* strontium zinc palladium oxide Sr3ZnPdO6 (R-3c): r2SCAN average frequency weighted by the Sr partial VDOS 148 1/cm, average frequency weighted by the Zn partial VDOS 152 1/cm, average frequency weighted by the Pd partial VDOS 273 1/cm, average frequency weighted by the O partial VDOS 383 1/cm
* hafnium zirconium carbide HfZr4C5 (C2/m): BEEF-vdW density of states within about 0.4 eV of the Fermi energy 0.158 states/eV per atom
* C12H6Li2O4 (P2_1/c), mobile electrons: HSE06 + spin-orbit coupling S (600 K, doping 1e+18 cm⁻³) -745 μV/K, S (600 K, doping 1e+19 cm⁻³) -546 μV/K, S (600 K, doping 1e+20 cm⁻³) -348 μV/K, S (600 K, doping 1e+21 cm⁻³) -149 μV/K
* lanthanum iron germanide LaFeGe (P4/nmm): r2SCAN La 5d PDOS at EF (states/eV/La atom) 0.87, La 4f PDOS at EF (states/eV/La atom) 0.077, Fe 3d PDOS at EF (states/eV/Fe atom) 0.78, Ge 4s PDOS at EF (states/eV/Ge atom) 0.006, Ge 4p PDOS at EF (states/eV/Ge atom) 0.11
* bismuth selenide Bi2Se3 (R-3c): r²SCAN + spin-orbit coupling r2SCAN+SOC band gap 0.36 eV; vs experiment: Bi2Se3 (tetradymite, R-3m): band gap = 0.27 eV (298 K)
* C22H34MnN6O12 (P-1): r²SCAN+rVV10 elastic tensor component C24 5.5 GPa, elastic tensor component C25 1.2 GPa, elastic tensor component C26 1.4 GPa, elastic tensor component C34 0.0 GPa, elastic tensor component C35 -3.4 GPa, elastic tensor component C36 3.0 GPa
* magnesium zirconium manganese germanide MgZrMn2Ge2 (P4mm): r2SCAN E_f -0.44 eV/atom
* Zr2RuCo intermetallic (R-3m): HSE06 (remark: not the ground state) density of states within about 0.4 eV of the Fermi energy 0.438 states/eV per atom, maximum atom-resolved spin moment 1.854 Bohr magnetons
* RhAs2 (P21/c), at 300 K: r2SCAN lattice thermal conductivity 29 W/mK, phonon thermal conductivity of the isotopically pure crystal 29 W/mK, κ_lat (grain size 100 nm) 15 W/mK, thermal diffusivity of the lattice 13 mm²/s, CV/V 2.18 MJ/(m³ K), mode-heat-capacity-weighted average anharmonic linewidth as a percentage of frequency 0.22
* Ca2N2Br (C2/c), biaxial ε∥ = -1%, (010) plane: PET-MAD-S 1.6 (machine-learned potential) mean atomic volume 18.0 Å^3/atom
* barium zinc ruthenium oxide Ba2ZnRuO6 (Fm-3m): r2SCAN unscreened Drude plasma energy 1.31 eV, lowest plasmon energy 0.65 eV, optical transparency window width ΔE above the plasmon 0.88 eV, total solar absorptance of an opaque surface 75 %, daylight transmittance of a 10 nm film 57 %, average imaginary part of the interband relative permittivity (800–2500 nm) 0.60
* MgS2O7 (P-1): r2SCAN distance to the convex hull 0.0 meV/atom, crystal binding energy relative to isolated atoms 4.54 eV/atom, ρ 2.46 g cm⁻³